DFT results

HSE06 with r2SCAN's spin-orbit shift gives the 2D heterostructure Mo$_{x}$W$_{1-x}$Se$_{2}$ (x = 0.75)/WTeSe a calculated lower sheet's gap of 1.493 eV and a calculated upper sheet's gap of 1.776 eV.

r2SCAN+U+rVV10 predicts that Rb$_{2}$MnCl$_{4}$F$_{2}$ [I4/mmm] has a mean electron effective mass of 4.80 m_e.

r²SCAN predicts that tetragonal SrMnFeP₂ [I-4m2, no. 119] has a states at the Fermi level of 0.29 per eV per atom.

r²SCAN predicts that CaGe$_{4}$O$_{9}$ [C2] has a bulk over shear modulus of 2.30, a longitudinal sound speed of 6.57 km/s, a transverse sound speed of 3.45 km/s, a mean sound speed of 3.86 km/s, a Debye temperature of 500 K and a minimum lattice thermal conductivity of 1.4 W/(m K).

mBEEF gives BaCu$_{2}$ [P6/mmm] a density of states within about 0.2 eV of the Fermi level of 0.427 states/eV per atom and a mean Fermi velocity of 5.340 10⁵ m/s.

r2SCAN+rVV10 gives Hf$_{2}$SeS$_{3}$ [P$\bar{3}$m1] a vibrational free energy (50 K) of 36 meV/atom, a vibrational free energy (100 K) of 32 meV/atom, a vibrational free energy (200 K) of 14 meV/atom, a vibrational free energy (298 K) of -14 meV/atom, a vibrational free energy (600 K) of -142 meV/atom and a vibrational free energy (1000 K) of -370 meV/atom.

r2SCAN+rVV10 predicts that C$_{6}$H$_{8}$BaO$_{10}$S$_{2}$ [P$\bar{1}$] has an electrons per atom (filled shells, O 2p) of 4.9, a band centre from the valence band top (filled shells, O 2p) of -4.28 eV, an electrons per atom (filled shells, S 3p) of 1.4 and a band centre from the valence band top (filled shells, S 3p) of -7.26 eV.

HSE06 predicts that K2AuAs [Cmcm] has a calculated band gap of 1.54 eV.